DFT results

We ran BEEF-vdW on PtCu3Al6 (space group P3m1) and found that its density of states within about 0.2 eV of the Fermi energy is 0.304 states/eV per atom.
When Bi1 Cs1 I8 Mn2 (space group R-3) is calculated with r2SCAN+U+rVV10, the V/N is 42 Å^3/atom.
We ran DFT (r2SCAN) on In1 Li1 Mn2 Sn2 (space group Imma) and found that its calculated band gap is 0.0 eV.
When Bi2AlCrO6 (space group R3) is calculated with r2SCAN+U, the root-mean-square displacement of oxygen along the c axis at 298 K is 0.078 Å and the u_rms,⊥c(O, 298 K) is 0.079 Å.
When Ba1 H3 N3 Na1 O6 P3 (space group C2/m) is calculated with DFT (r2SCAN), the first-neighbor distance r(N–H) is 1.02 Å, the first-neighbor distance r(P–O) is 1.50 Å, the first-neighbor distance r(Na–O) is 2.31 Å and the first-neighbor distance r(Ba–O) is 2.68 Å.
We ran HISS+SOC on Mg2 Si2 Sr1 (space group I4/mmm) and found that its density of states within about 0.2 eV of the Fermi energy is 0.154 states/eV per atom.
When C1 La1 Y1 (space group P3m1) is calculated with r2SCAN+rVV10, the net magnetisation M of the isolated layer is 0.58 μB per formula unit, the layer height h from lowest to highest nucleus is 2.80 Å, the strain ε of the layer when freed from the bulk is -0.8 %, the bulk interlayer spacing is 6.61 Å and the minimum interatomic separation between neighbouring layers is 4.35 Å.
We ran DFT (r2SCAN) on As3 Pt1 Se4 Y8 (space group R-3m) and found that its average QTAIM charge of Y is 1.78 e, its average QTAIM charge of Pt is -2.33 e, its average QTAIM charge of As is -1.95 e and its average QTAIM charge of Se is -1.53 e.
When Te2 V1 (space group R3m) (with the lattice vectors of TaTe2) is calculated with rVV10, the minimum optical phonon frequency ω_min at the Γ point (imaginary modes negative) is 81.09 cm^-1.
When Rb3Nd2DySe6 (space group C2/m) is calculated with r2SCAN+rVV10 shifted to the HSE06 gap (remark: 4f levels left out), the direct absorption onset at α = 1 μm⁻¹ is 3.29 eV, the calculated absorption onset relative to the band gap is 0.63 eV, the direct absorption onset at α = 10 μm⁻¹ is 3.40 eV, the optical absorption coefficient for vertical transitions at a wavelength of 589 nm is 0.00 per μm and the η_max of an ideal 0.5 μm thick solar cell (direct transitions only) is 1.9 %.
We ran r2SCAN+U on wolframite-type NiMoO4 (space group P2/c) and found that its dν/dP of the highest-wavenumber mode is 3.2 cm-1/GPa, its γi of the highest-frequency mode is 0.62, its minimum Grüneisen coefficient of vibrational modes with wavenumbers of at least 50 cm-1 is -0.34 and its bulk modulus of elasticity is 165 GPa.
When AgCrTiS4 (space group I212121) is calculated with DFT (r2SCAN), the ΔEf is -1.1 eV atom⁻¹.
We ran DFT (r2SCAN) on O2 Rb1 Y1 (space group R-3m) and found that its average Bader volume of Rb is 22.9 Å³, its average Bader volume of Y is 12.9 Å³ and its average Bader volume of O is 16.3 Å³.
We ran DFT (r2SCAN) on Am2 O8 P2 Sr1 (space group R-3m) and found that its modulus of the Am atomic spin moment with SO coupling is 6.08 μB and its total spin magnetization with SOC is 13.73 μB per formula unit.
We ran r2SCAN+rVV10 on KAuO2(011) (Pmmm)/Ba4Ta2O9(10-12) (P63/m) and found that its work of separation W_sep is 0.60 J m⁻², its smallest cross-interface atomic separation is 2.57 Å and its interface dipole Δ is 0.61 eV.
When Ba1 F11 Ti2 (space group Ima2) is calculated with hybrid DFT (HSE06), the maximum absolute local magnetic moment on F (atomic-sphere integration) is 0.63 μB.
We ran DFT (r2SCAN) on Au3 Cu4 Pd2 (space group C2/m) and found that its ρ × λ (worst axis) is 11.0 ×10⁻¹⁶ Ω m².
When Zr3Ru2Ga4 (space group C2/m) is calculated with DFT (r2SCAN), the absorptive part of the interband relative permittivity at 0.5 eV is 53, the absorptive part of the interband relative permittivity at 0.75 eV is 38, the absorptive part of the interband relative permittivity at 1 eV is 35, the absorptive part of the interband relative permittivity at 1.25 eV is 31, the absorptive part of the interband relative permittivity at 1.5 eV is 26 and the absorptive part of the interband relative permittivity at 2 eV is 22.
When a sheet of Nb2Mo2S3Se5 (space group Cm) (1 layer) is calculated with rVV10, the cleavage energy is 0.5 J m⁻².
When Bi1 F9 K3 Na2 (space group P-3m1) is calculated with DFT (r2SCAN), the magnitude of CQ(Bi) is 68.9 MHz and the highest Bi NQR frequency is 11.5 MHz.
When Ca2 Cu2 S5 Th1 (space group C2/m) is calculated with DFT (r2SCAN), the CBM effective mass is 0.74 m_e.
When Cr1 Cs3 F7 (space group Pbam) is calculated with r2SCAN + spin-orbit coupling, the spin magnetization is 0.11 T.
We ran hybrid DFT (HSE06) on a zinc vacancy complexed with a hafnium-on-indium substitution in Ga1 In1 O4 Zn1 (space group P2/m) (modeled as an ordered alloy) (remark: the host may rearrange around Hf_In–v_Zn(+2); a lower state of Hf_In–v_Zn(+2) may be missing; shallow levels aren't counted) and found that its maximum stable defect charge q is 2 e.
When C4H8Cl3GaO (space group P21/m) is calculated with r2SCAN+rVV10 shifted to the HSE06 gap, the principal index of refraction at λ = 589 nm with vibration direction 49° from c is 1.60, the principal refractive index at 589 nm (35° from a) is 1.65 and the refractive index nb at 589 nm is 1.66.
We ran r2SCAN+rVV10 with the gap of HSE06, with independent particles on Bi2 Ca1 O4 (space group Pbam) and found that its thin-film extinction coefficient (k) at λ = 193 nm is 1.17 and its real part of the film's complex refractive index at 193 nm is 2.27.
When B1 In3 P4 (space group Pmm2) (with the lattice vectors of Ga3BP4) is calculated with DFT (LDA), the calculated band gap is 0.0 eV.
We ran DFT (r2SCAN) on O64 Si31 Sn1 (space group C2) and found that its mass density is 2.40 g/cm^3, its decomposition energy (negative if stable) is 24 meV atom⁻¹ and its cohesive energy Ec is 6.40 eV atom⁻¹.
We ran r2SCAN with HSE06 band edges on Sc on Mg's site in Cs4Mg3H10 (space group Cmce) (site 8f at 0 0.12 0.84, in equilibrium with the phases into which the crystal would decompose) (remark: further charges may be stable) and found that its formation energy for EF in the middle of the band gap is 0.37 eV.
When Au1 O6 Y3 (space group P-1) is calculated with DFT (r2SCAN), the effective mass of holes at 25° to the ac-plane normal is 1.6 m_e, the hole mass 19° off [111] is 2.2 m_e and the hole effective mass mh* at 12° from [100] is 4.8 m_e.
When TiMn2Co (space group F-43m) is calculated with r2SCAN + spin-orbit coupling, the mL(Ti) with spins along the a direction is -0.005 μB and the mL(Co) with spins along the a direction is 0.041 μB.
When FePt3Ni2 (space group P-1) (C2/m order) is calculated with DFT (r2SCAN), the a-axis length is 2.696 Å, the b-axis lattice constant is 5.318 Å, the unit-cell parameter c is 5.958 Å, the mass density is 15.58 g/cm^3 and the average nearest-neighbor distance is 2.582 Å.
We ran r2SCAN+rVV10 on As2 Hg1 (space group C2/m) and found that its C44 is 17.1 GPa, its C55 is 30.0 GPa, its C66 is 15.4 GPa, its C15 is 18.0 GPa, its C25 is -9.0 GPa and its C35 is 29.8 GPa.